Calculated properties

compound; symmetry; theory; nearest neighbours (Zn–In) [Å]; nearest neighbours (Y–Zn) [Å]
intermetallic YZnIn; P6̄m2; r²SCAN; 2.67; 3.24